First-principles data

r²SCAN + spin-orbit coupling gives Mg3 Nb6 O11 (space group P-3m1) (remark: The undoped crystal's own electrons and holes change the coefficient by 10 μV/K or more up to 10¹⁹ per cm³ at 600 K and up to 10²⁰ at 900 K, and the second set's often at heavier doping and lower temperature too. Those values, of which some even have their sign reversed, hang on the gap, and on giving electrons and holes the same relaxation time. r2SCAN usually makes a gap too narrow. HSE06 gives these bands a gap of 1.20 eV) a σ_a/τ (undoped, 300 K) of 0.00038 ×10¹⁸ per Ω m s, a σ_a/τ (undoped, 600 K) of 0.11 ×10¹⁸ per Ω m s, a σ_a/τ (undoped, 900 K) of 0.87 ×10¹⁸ per Ω m s, a c-axis electrical conductivity per relaxation time σ/τ of the undoped material at 300 K of 0.00029 ×10¹⁸ per Ω m s, a c-axis electrical conductivity per relaxation time σ/τ of the undoped material at 600 K of 0.078 ×10¹⁸ per Ω m s and a c-axis electrical conductivity per relaxation time σ/τ of the undoped material at 900 K of 0.57 ×10¹⁸ per Ω m s.
r²SCAN+rVV10 predicts that the (001) surface of C6H8Cl2O4Pb2 (space group P21/c) (ending in Cl (out of HOCl) over PbH (out of PbHCO), half a plane of H, HCl (out of HOCl), O (out of HOCl), half a plane of H, CO (out of PbHCO), C, C, C, C, PbHCO, 2 H, HOCl, HO (out of HOCl) and 2 H) has an energy of occupied surface states above the valence band maximum of 0.94 eV, a depth of empty surface states below the conduction band minimum of 0.62 eV and a mean tensile surface stress (τ_11 + τ_22)/2 of 0.0 N/m.